compound & symmetry & system & functional & formation energy (E$_F$ = E$_g$/2) [eV] \\
\hline
CdCu$_2$GeTeSe$_3$ & Cm & fluorine substituting for tellurium, growth conditions giving the lowest defect formation energy & r2SCAN+rVV10 with HSE06 band edges & 1.39 \\